Computed values

When MgSbF5 [P2_1/c] is calculated with DFT-r2SCAN, the average electron effective mass is 0.95 m0.

When AuTa2Se6 [C2/m] is calculated with r2SCAN+rVV10, the atomic volume is 22.8 Å3/atom.

We ran DFT-r2SCAN on Mg3Ni4Al [P4/mmm] and found that its atomic volume is 13.2 Å3/atom.

We ran r2SCAN+rVV10 on KBaPSe4 [Pnma] and found that its modulus of elasticity in shear is 9 GPa and its Young modulus is 23 GPa.

When KLaUS4 [Imma] is calculated with DFT-HSE06, the calculated band-gap energy is 2.53 eV.

When NiPt [Pmc2_1] is calculated with DFT-r2SCAN, the calculated band-gap energy (incl. SOC) is 0.00 eV. In experiments on Pt0.5Ni0.5 (alloy, disordered fcc, Fm-3m), the band gap is 0 eV (a metal, no gap).

We ran DFT-HSE06 on Na4NiPdC12 [P4/mmm] (remark: without LO-TO splitting) and found that its highest phonon wavenumber at q = 0 (without LO–TO splitting) is 2193 1/cm.

When V3Cr2Au [P4/mmm] is calculated with DFT-r2SCAN, the density of states at the Fermi level is 0.79 per eV per atom.

We ran DFT-r2SCAN on Zr2W4Al3C3 [C2/c] and found that its worst-axis ρ0λ is 37.6 ×10⁻¹⁶ Ω m².

When MoW2Se3Te3 [P3m1] (at 4 GPa) is calculated with r2SCAN+rVV10, the DOS within ~0.2 eV of EF is 0.325 states/eV per atom.

When AcPt4In [F-43m] is calculated with DFT-r2SCAN, the theoretical density is 15.78 g/cm^3, the energy above the lowest-energy combination of other phases is 38 meV atom⁻¹, the atomization energy per atom is 5.62 eV per atom and the density of states at the Fermi energy is 0.46 per eV per atom.

We ran r2SCAN+U shifted to the HSE06 gap on Ga4V2O9 [P-3c1] and found that its calculated offset of the absorption onset above the band gap is 0.35 eV, its optical absorption edge at 10 μm⁻¹ (direct transitions only) is 5.08 eV, its coefficient of direct absorption for 589 nm light is 0.00 per μm and its η_max of an ideal 0.5 μm thick solar cell (direct transitions only) is 3.1 %.

We ran DFT-r2SCAN on Ir3Sn7 [Im-3m] and found that its theoretical density is 11.16 g/cm^3, its energy above the lowest-energy combination of other phases is 23 meV atom⁻¹, its atomization energy per atom is 4.67 eV per atom and its density of states at the Fermi energy is 0.09 per eV per atom.

When Mg4Zr3 [R-3m] is calculated with r2SCAN, from the optical spectrum, the Drude plasma energy ħω_p is 3.83 eV.

We ran r2SCAN+rVV10 on C32H36N2O4S2 [P-1] and found that its density-of-states mass of conduction electrons is 4.1 m0, its electron effective density of states (Nc) at 300 K is 2.1e+20 cm⁻³, its energy distance from the lowest conduction band to the next is 0.57 eV, its effective mass of holes is 3.1 m0, its mh* (DOS) is 5.0 m0 and its effective density of states in the valence band at 300 K is 2.8e+20 cm⁻³.

We ran HSE06 + SOC on the Ga0.125Al0.875Sb–Al0.375In0.625As heterointerface, strained to AlP0.125Sb0.875 (001) and found that its barrier height for electrons going from Ga0.125Al0.875Sb to Al0.375In0.625As is -0.860 eV, its barrier height for holes going from Ga0.125Al0.875Sb to Al0.375In0.625As is 0.379 eV, its calculated band gap Eg of Ga0.125Al0.875Sb is 1.34 eV and its calculated band gap Eg of Al0.375In0.625As is 0.863 eV.